compound & theory & remark & result \\
\hline
orthorhombic TiGe$_2$(111)/β-NaN$_3$(11-20) contact & r²SCAN+rVV10 with HSE06 band edges & this method failed a lab check: a barrier's change between two metals on one substrate & n-type Schottky barrier 3.23 eV; p-type Schottky barrier 2.00 eV \\
tetragonal Pd$_4$Se(100)/orthorhombic InGaN$_2$(010) [wurtzite (10-10)] contact, fit 2 & r²SCAN+rVV10 with HSE06 band edges & this method failed a lab check: a barrier's change between two metals on one substrate & n-type Schottky barrier 0.683 eV; p-type Schottky barrier 0.911 eV \\
amorphous Ti0.7La0.3O1.85 on GaN & r²SCAN with hybrid band edges & a learned potential made the glass; this method failed a lab check: barrier for electrons & conduction band offset (Ti$_{0.7}$La$_{0.3}$O$_{1.85}$ relative to GaN) 1.02 eV \\
cubic LaMg(100)/tetragonal Sr$_3$Ti$_2$O$_7$(001) contact & r²SCAN+rVV10 with HSE06 band edges & this method failed a lab check: a barrier's change between two metals on one substrate & n-type Schottky barrier 0.0362 eV; p-type Schottky barrier 3.42 eV \\
tetragonal Mo$_5$Si$_3$(110)/cubic BaF$_2$(110) contact & r²SCAN+rVV10 with HSE06 band edges & this method failed a lab check: a barrier's change between two metals on one substrate & n-type Schottky barrier 2.84 eV; p-type Schottky barrier 6.00 eV \\
film of Gd$_3$Si$_5$ on Si(110), with segregated Mg & r²SCAN with HSE06 band edges & this method failed its lab check; 4f levels left out & n-type Schottky barrier 0.44 eV; p-type Schottky barrier 0.68 eV \\
film of Rh$_2$Si on ZnS(110) & r²SCAN with HSE06 band edges & this method failed a lab check: a barrier's change between two contacts on one III–V crystal; this method failed a lab check: a barrier's change between two nitrides or other such compounds on Si or Ge & n-type Schottky barrier 1.35 eV; p-type Schottky barrier 2.00 eV \\
Ag(110)/GaAs(110) interface & r2SCAN & an idealized interface; this method failed its lab check on Si and Ge & electron Schottky barrier height 0.58 eV; Schottky barrier height for holes 0.38 eV \\
tetragonal Hf$_3$Ge$_2$(100)/wurtzite-derived Mg$_2$PN$_3$(100) contact & r²SCAN+rVV10 with HSE06 band edges & this method failed a lab check: a barrier's change between two metals on one substrate & n-type Schottky barrier 2.95 eV; p-type Schottky barrier 2.20 eV \\
interface between Ni(001) and Y$_2$SiO$_5$(001) (X2 oxyorthosilicate structure) & r²SCAN+rVV10 with HSE06 band edges & - & n-type Schottky barrier 3.39 eV \\
interface between Al(111) and YF$_3$(001) (β-YF3 structure) & r²SCAN+rVV10 with HSE06 band edges & - & n-type Schottky barrier 3.35 eV \\
face-centered cubic Ag(100)/cubic Mg$_3$NF$_3$(100) contact & r²SCAN+rVV10 with HSE06 band edges & this method failed a lab check: a barrier's change between two metals on one substrate & n-type Schottky barrier 2.51 eV; p-type Schottky barrier 2.97 eV \\
film of Yb$_3$Si$_5$ on InAs(110) & r²SCAN with HSE06 band edges & this method failed a lab check: a barrier's change between two contacts on one III–V crystal; this method failed a lab check: a barrier's change between two nitrides or other such compounds on Si or Ge & n-type Schottky barrier -0.47 eV; p-type Schottky barrier 0.72 eV \\
tetragonal MoSi$_2$(101)/tetragonal CuInS$_2$(101) contact & r²SCAN+rVV10 with HSE06 band edges & this method failed a lab check: a barrier's change between two metals on one substrate & n-type Schottky barrier 0.07 eV; p-type Schottky barrier 1.11 eV \\
VPt2 on 6H-SiC(000-1) & r²SCAN with HSE06 band edges & this method failed its lab check & n-type Schottky barrier 0.74 eV; p-type Schottky barrier 2.17 eV \\
RuGa on 3C-SiC(001) & r²SCAN with HSE06 band edges & this method failed its lab check & n-type Schottky barrier 1.45 eV; p-type Schottky barrier 0.78 eV \\
trigonal Ag$_2$F(01-11)/orthorhombic Ba$_2$ZnSb$_2$(110) contact & r²SCAN+rVV10 with HSE06 band edges & this method failed a lab check: a barrier's change between two metals on one substrate & n-type Schottky barrier 0.476 eV; p-type Schottky barrier 0.140 eV \\
NiAs2 on AlGaN2(000-1) & r²SCAN with HSE06 band edges & this method failed its lab check & n-type Schottky barrier 2.05 eV; p-type Schottky barrier 2.14 eV \\
Be(0001) on Ga2O3(010) (β-gallia structure) & r²SCAN+rVV10 with HSE06 band edges & - & n-type Schottky barrier 0.29 eV \\
interface between Na(110) and SrF$_2$(111) (fluorite structure) & r²SCAN+rVV10 with HSE06 band edges & - & n-type Schottky barrier 1.64 eV \\
ErAs on O-terminated diamond(111) & r²SCAN with HSE06 band edges & this method failed its lab check; 4f levels left out & n-type Schottky barrier 4.22 eV; p-type Schottky barrier 1.07 eV \\
Zn on ZnS(110) & r²SCAN with HSE06 band edges & this method failed a lab check: a barrier's change between two contacts on one III–V crystal; this method failed a lab check: a barrier's change between two nitrides or other such compounds on Si or Ge & n-type Schottky barrier 1.30 eV; p-type Schottky barrier 2.05 eV \\
Fm-3m TiC(100) on Pmn21 Te2SO7(010) & r²SCAN+rVV10 with HSE06 band edges & this method failed a lab check: a barrier's change between two metals on one substrate & n-type Schottky barrier 0.383 eV; p-type Schottky barrier 4.44 eV \\
I41md TaP(001) on R-3c Ga2O3(01-12) & r²SCAN+rVV10 with HSE06 band edges & this method failed a lab check: a barrier's change between two metals on one substrate & n-type Schottky barrier 0.52 eV; p-type Schottky barrier 4.12 eV \\
film of TiSi on AlP(110) & r²SCAN with HSE06 band edges & this method failed a lab check: a barrier's change between two contacts on one III–V crystal; this method failed a lab check: a barrier's change between two nitrides or other such compounds on Si or Ge & n-type Schottky barrier 0.544 eV; p-type Schottky barrier 1.71 eV \\
4H-SiC with an a-Ga$_2$Ge$_2$O$_7$ overlayer & r²SCAN with hybrid band edges & a learned potential made the glass; this method failed a lab check: barrier for electrons & conduction band offset (Ga$_2$Ge$_2$O$_7$ relative to 4H-SiC) -0.615 eV \\
tetragonal Mo$_5$Si$_3$(110)/orthorhombic AlTaO$_4$(010) contact & r²SCAN+rVV10 with HSE06 band edges & this method failed a lab check: a barrier's change between two metals on one substrate & n-type Schottky barrier 0.66 eV; p-type Schottky barrier 4.32 eV \\
Ti(10-11)/SnO monolayer contact & r²SCAN+rVV10 with HSE06 band edges & this method failed a lab check: a barrier's change between two contacts, against spectra & n-type Schottky barrier 1.664 eV; p-type Schottky barrier 2.324 eV \\
P6/mmm TaB2(10-12) on P4mm BaTiO3(100) & r²SCAN+rVV10 with HSE06 band edges & this method failed a lab check: a barrier's change between two metals on one substrate & n-type Schottky barrier 0.15 eV; p-type Schottky barrier 3.14 eV \\
film of ErGa$_3$ on ZnO(000-1) & r²SCAN with HSE06 band edges & this method failed its lab check; 4f levels left out & n-type Schottky barrier -0.24 eV; p-type Schottky barrier 2.74 eV \\
film of BaGe$_6$ on InAs(001) & r²SCAN with HSE06 band edges & this method failed its lab check & n-type Schottky barrier -0.51 eV; p-type Schottky barrier 0.75 eV \\
fluorite-type NiSi$_2$(110)/tetragonal Ba$_2$SnO$_4$(001) contact & r²SCAN+rVV10 with HSE06 band edges & this method failed a lab check: a barrier's change between two metals on one substrate & n-type Schottky barrier 1.44 eV; p-type Schottky barrier 2.98 eV \\